Computed values

trigonal Ho2O2Se (0001) covered by trigonal La2O3 (0001) / r²SCAN+rVV10 / interfacial work of separation 2.17 J m-2 / shortest interatomic distance across the interface 2.28 Å / interface dipole -0.663 eV
monoclinic InTaO4 (010) covered by body-centered cubic Nb (110) / r²SCAN+rVV10 (remark: this method failed a lab check: work of separation) / interfacial work of separation 2.80 J m-2
W5Si3-type V5Si3 (110) covered by face-centered cubic Pt (110), lattice match 2 / r²SCAN+rVV10 / interfacial work of separation 5.44 J m-2 / shortest interatomic distance across the interface 2.29 Å / ΔΦ (Pt relative to V5Si3) 1.31 eV
trigonal CaZn2As2 (10-11) covered by rhombohedral RbTbSe2 (10-11), lattice match 2 / r²SCAN+rVV10 / interfacial work of separation 0.573 J m-2 / shortest interatomic distance across the interface 2.82 Å / interface dipole -0.900 eV
Pm-3n Mo3Si(100) on Pm-3m TiRu(100) / r²SCAN+rVV10 / interfacial work of separation 4.51 J m-2 / shortest interatomic distance across the interface 2.35 Å / ΔΦ (Mo3Si relative to TiRu) 0.145 eV
CrB-type TaB (010) covered by fluorite-type PtIn2 (111) / r²SCAN+rVV10 / interfacial work of separation 3.40 J m-2 / shortest interatomic distance across the interface 2.35 Å / ΔΦ (PtIn2 relative to TaB) -0.13 eV
double perovskite Ca3WO6 (010) covered by rutile-type CoF2 (100) / r²SCAN+rVV10 / interfacial work of separation 1.76 J m-2 / shortest interatomic distance across the interface 1.90 Å / interface dipole 0.88 eV
hexagonal ZnO (11-20) covered by rhombohedral CaSnF6 (01-12) / r²SCAN+rVV10 / interfacial work of separation 1.37 J m-2 / shortest interatomic distance across the interface 2.03 Å / interface dipole 1.18 eV
tetragonal CdSnP2 (100) covered by chalcopyrite MgGeP2 (001) / r²SCAN+rVV10 / interfacial work of separation 2.51 J m-2 / shortest interatomic distance across the interface 2.28 Å
cubic ZnSe (110) covered by hexagonal WSe2 (0001) / r²SCAN+rVV10 / interfacial work of separation 0.25 J m-2 / shortest interatomic distance across the interface 3.52 Å / interface dipole -0.05 eV
I41/amd HfSiO4(101) on Fm-3m MgSe(100) / r²SCAN+rVV10 / interfacial work of separation 0.975 J m-2 / shortest interatomic distance across the interface 1.97 Å / interface dipole -1.27 eV
Fm-3m NaCl(100) on Fm-3m MgSe(100) / r²SCAN+rVV10 / interfacial work of separation 0.65 J m-2 / shortest interatomic distance across the interface 2.79 Å / interface dipole -1.53 eV
In(101) on Ti5Si3(10−10) (Mn5Si3 structure) / r²SCAN+rVV10 / interfacial work of separation 1.82 J m-2 / metal–substrate work of adhesion Wa (not exceeding 2σ_metal) 1.03 J m-2 / contact angle 0 degrees / metal–substrate distance 2.05 Å
R-3m CdCN2(11-20) on C2/c LuNbO4(110) / r²SCAN+rVV10 / interfacial work of separation 0.93 J m-2 / shortest interatomic distance across the interface 2.21 Å / interface dipole 0.22 eV
α-SrTa2O6 (001) covered by monoclinic SrBi2O4 (100) / r²SCAN+rVV10 / interfacial work of separation 0.810 J m-2 / shortest interatomic distance across the interface 1.92 Å / interface dipole -1.75 eV
orthorhombic Ca2Si (100) covered by cubic ZnTe (110), lattice match 2 / r²SCAN+rVV10 / interfacial work of separation 1.34 J m-2 / shortest interatomic distance across the interface 2.30 Å / interface dipole 2.31 eV
F-43m ZnTe(110) on I-42d CdSiAs2(101) / r²SCAN+rVV10 / interfacial work of separation 0.443 J m-2 / shortest interatomic distance across the interface 2.35 Å / interface dipole 0.0424 eV
Fm-3m Pt(110) on Fm-3m PoO2(110) / r²SCAN+rVV10 (remark: this method failed a lab check: work of separation) / interfacial work of separation 1.65 J m-2
vacancy-ordered double perovskite Cs2ZrCl6 (111) covered by face-centered cubic Au (111) / r²SCAN+rVV10 (remark: this method failed a lab check: work of separation) / interfacial work of separation 0.373 J m-2
tetragonal InGaP2 (112) [zincblende (110)] covered by tetragonal ZnGeAs2 (110), lattice match 2 / r²SCAN+rVV10 / interfacial work of separation 1.73 J m-2 / shortest interatomic distance across the interface 2.33 Å / interface dipole 0.07 eV
trigonal Te (10-10) covered by hexagonal NbN (10-12) / r²SCAN+rVV10 (remark: this method failed a lab check: work of separation) / interfacial work of separation 3.11 J m-2
I-42d ZnGeP2(110) on P212121 GeF2(100) / r²SCAN+rVV10 / interfacial work of separation 0.54 J m-2 / shortest interatomic distance across the interface 1.83 Å / interface dipole 0.40 eV
cubic BeS (110) covered by hexagonal CdSe (11-20) / r²SCAN+rVV10 / interfacial work of separation 0.20 J m-2 / shortest interatomic distance across the interface 2.45 Å / interface dipole -0.39 eV
I4/mmm Na3PaF8(110) on I-42d CuGaSe2(110) / r²SCAN+rVV10 / interfacial work of separation 0.390 J m-2 / shortest interatomic distance across the interface 1.97 Å / interface dipole -1.49 eV
cubic VN (100) covered by cubic Ca (100) / r²SCAN+rVV10 / interfacial work of separation 1.46 J m-2 / shortest interatomic distance across the interface 2.37 Å / ΔΦ (Ca relative to VN) -0.930 eV
tetragonal Ca2ZnN2 (001) covered by cubic MnSe (100) / r²SCAN+rVV10 / interfacial work of separation 0.972 J m-2 / shortest interatomic distance across the interface 1.93 Å / interface dipole 1.55 eV
orthorhombic PtO2 (110) covered by 3C-Ag (100) / r²SCAN+rVV10 (remark: this method failed a lab check: work of separation) / interfacial work of separation 2.12 J m-2
hexagonal WS2 (0001) covered by chalcopyrite CuInTe2 (103) / r²SCAN+rVV10 / interfacial work of separation 0.229 J m-2 / shortest interatomic distance across the interface 2.26 Å / interface dipole 0.249 eV
cubic LuPd (111) covered by orthorhombic PtSi (101) / r²SCAN+rVV10 / interfacial work of separation 3.02 J m-2 / shortest interatomic distance across the interface 2.56 Å / ΔΦ (PtSi relative to LuPd) 2.28 eV
R-3 MgPSe3(0001) on P-3m1 SrMg2N2(0001) / r²SCAN+rVV10 / interfacial work of separation 0.465 J m-2 / shortest interatomic distance across the interface 2.86 Å / interface dipole 0.375 eV
orthorhombic SrZnO2 (001) covered by hexagonal WN (0001) / r²SCAN+rVV10 (remark: this method failed a lab check: work of separation) / interfacial work of separation 3.01 J m-2
NiAl (110)/Nb2C (01−11) stack / r²SCAN+rVV10 / interfacial work of separation 3.30 J m-2 / metal–substrate work of adhesion Wa (not exceeding 2σ_metal) 3.30 J m-2 / contact angle 49.5 degrees / metal–substrate distance 2.05 Å